Simulation summary

Crystal & Symmetry & System & Theory & Lowest optical-branch frequency at the BZ center (negative for an imaginary mode) [cm^-1] \\
\hline
Sn2Sc2S5 & P-3m1 & - & rVV10 & 43.26 \\
trigonal O2Sc2Se & P-3m1, No. 164 & - & GAM & 117.8 \\
cubic MnRhSnTi & F-43m, No. 216 & on the lattice of TiMnCoSn & DFT-PBEsol & 242.7 \\
VRuCoSi3 & R3m & +2% biaxial strain in the (0001) plane, other dimensions held & SevenNet-0 (machine-learned potential) & 65.91 \\
orthorhombic Pb3Se4Sr & Cmmm, No. 65 & - & DFT (LDA) & 37.61 \\
orthorhombic PbRh2Sn3 & Fmm2, No. 42 & at 12 GPa & DFT-PBEsol & 93.61 \\
trigonal ordered Cd0.25Zn0.75Se0.75Te0.25 & P3m1, No. 156 & +1.5% uniaxial strain along [11-20], other dimensions held & SevenNet-0 (machine-learned potential) & 28.48 \\
L12 Rh3Ta & Pm-3m, No. 221 & +1.2% uniaxial strain along [001] & PET-OMAD-S (machine-learned potential) & 129.4 \\